Calculated properties

Task: estimate the r2SCAN result for Ir2HfSi in Cmcm.
Answer: wavelength (dip in reflectance) 680 nm and reflectance (dip in reflectance) 43 %

Q: What does r2SCAN+rVV10 with HSE06 band edges give for Sb incorporated on the Ge sublattice in cristobalite-like GeSe₂ in #122?
A: The unpaired electrons (charge +1) is 0.00, the unpaired electrons (charge 0) is 1 and the unpaired electrons (charge -1) is 0.00.